First-principles data

Task: estimate the r2SCAN result for the Vac_N defect in sinoite (disilicon dinitride oxide) (remark: v_N(+3) can rearrange into a lower defect; v_N can rearrange into a lower defect).
Answer: (3+/+) level relative to the valence band maximum -0.35 eV

Q: What does r2SCAN with HSE06 band edges give for the O_F defect in Ba(PF6)F [#2] (site 2i at 0.4 0.69 0.25)?
A: The (+/0) level relative to the valence band maximum is 1.38 eV, the (+/0) level's depth below the conduction band minimum is 7.31 eV, the (0/-) level relative to the valence band maximum is 3.00 eV and the (0/-) level's depth below the conduction band minimum is 5.69 eV.

Q: What does r2SCAN with HSE06 band edges give for Mg on Y's site in Sr2YSbO6 [P21/c]?
A: The (0/-) level relative to the valence band maximum is 1.13 eV and the (0/-) level's depth below the conduction band minimum is 4.64 eV.

Task: estimate the r2SCAN result for the H_i-H_i complex in alpha-quartz silica [#154] (remark: the host may rearrange around H_i–H_i(-2)).
Answer: (0/2-) level relative to the valence band maximum 6.39 eV

Task: estimate the r2SCAN with HSE06 band edges result for the C_O defect in KNa2O(OH) [#107] (site 2a at 0 0 0.36).
Answer: (2+/+) level relative to the valence band maximum 1.16 eV, (2+/+) level's depth below the conduction band minimum 2.69 eV, (+/-) level relative to the valence band maximum 2.96 eV and (+/-) level's depth below the conduction band minimum 0.89 eV

Task: estimate the HSE06 result for the Sb_Si defect in Ru2HfSi [#225].
Answer: (+/0) level relative to the valence band maximum 0.84 eV and (+/0) level's depth below the conduction band minimum 0.00 eV

Task: estimate the HSE06 result for the Vac_Zr defect in PZT 75/25 [#1] (site 1a at 0.14 0.69 0.37).
Answer: (4+/+) level relative to the valence band maximum 0.63 eV and (4+/+) level's depth below the conduction band minimum 3.34 eV

Q: What does HSE06 give for the F_i defect in rhombohedral dysprosium oxyfluoride (remark: 4f levels left out)?
A: The (+/-) level relative to the valence band maximum is 1.68 eV and the (+/-) level's depth below the conduction band minimum is 4.98 eV.

Q: What does r2SCAN give for Mg on Zn's site next to Zn on Ga's site in InGaZnO4 [P2/m] (an ordered alloy)?
A: The (0/-) level relative to the valence band maximum is 0.19 eV.

Q: What does r2SCAN with HSE06 band edges give for the H_i defect in silver tantalate [#167] (remark: further charges may be stable)?
A: The (+/-) level relative to the valence band maximum is 3.31 eV and the (+/-) level's depth below the conduction band minimum is 0.06 eV.

Task: estimate the HSE06 result for the Vac_Sn-Vac_O complex in rutile tin dioxide (remark: v_O–v_Sn(+2) can rearrange into a lower defect; the host may rearrange around v_O–v_Sn(+2); a lower state of v_O–v_Sn(+2) may be missing; the host may rearrange around v_O–v_Sn(+1); v_O–v_Sn can rearrange into a lower defect).
Answer: (2+/+) level relative to the valence band maximum 1.05 eV and (2+/+) level's depth below the conduction band minimum 1.79 eV

Task: estimate the HSE06 result for the Si_i defect in clinoenstatite (magnesium metasilicate) (remark: further charges may be stable).
Answer: (4+/2+) level relative to the valence band maximum 2.92 eV, (4+/2+) level's depth below the conduction band minimum 3.82 eV, (2+/0) level relative to the valence band maximum 4.52 eV and (2+/0) level's depth below the conduction band minimum 2.21 eV

Task: estimate the HSE06 result for Si vacancy in Cu2CdSiS4 [Pmn21].
Answer: (2+/+) level relative to the valence band maximum 0.39 eV, (2+/+) level's depth below the conduction band minimum 1.94 eV, (2-/3-) level relative to the valence band maximum 1.76 eV, (2-/3-) level's depth below the conduction band minimum 0.57 eV, (3-/4-) level relative to the valence band maximum 2.26 eV and (3-/4-) level's depth below the conduction band minimum 0.07 eV

Q: What does HSE06 give for the Sr_Hf-Sn_Hf complex in baddeleyite-type hafnium oxide (remark: the host may rearrange around Sn_Hf–Sr_Hf(+1); a lower state of Sn_Hf–Sr_Hf(+1) may be missing; the host may rearrange around Sn_Hf–Sr_Hf(0))?
A: The (+/0) level relative to the valence band maximum is 0.47 eV and the (+/0) level's depth below the conduction band minimum is 5.22 eV.

Q: What does HSE06 give for the Si_Sb defect in AlSnSbO6 [#163]?
A: The (0/-) level relative to the valence band maximum is 1.23 eV and the (0/-) level's depth below the conduction band minimum is 2.33 eV.

Q: What does r2SCAN with HSE06 band edges give for the P_Cd defect in cadmium silicon phosphide chalcopyrite?
A: The (0/-) level relative to the valence band maximum is 1.42 eV and the (0/-) level's depth below the conduction band minimum is 0.59 eV.